When MoTe2 in P21/m is calculated with r2SCAN+D4, the conventional cell volume is 315.6 Å³ and the number of formula units Z is 4.

We ran DFT-r2SCAN on monoclinic Mn8La18SiSb36 in #5 and found that its unit cell volume (Z = 2) is 3745 Å³.

When rhombohedral AgNaF2 in #166 is calculated with DFT-PBEsol, the unit cell volume (hexagonal axes) is 180.7 Å³ and the number of formula units Z is 3.

When rhombohedral ZrCdN2 in #166 is calculated with DFT-r2SCAN, the cell volume V (hexagonal axes) is 154.6 Å³ and the number of formula units Z is 3.

We ran DFT-HSE06 on cubic PbU in #221 and found that its volume of the conventional unit cell (2 atoms) is 55.53 Å³.

We ran DFT-PBEsol on Ag3SbO4 in P-43n and found that its unit cell volume is 238.8 Å³ and its number of formula units Z is 2.

We ran rev-vdW-DF2 on triclinic TiHf2S6 in #2 and found that its unit cell volume (Z = 1) is 189.8 Å³.

We ran DFT-r2SCAN on trigonal Al2DySi2 in #164 and found that its unit-cell volume (5 atoms) is 99.40 Å³.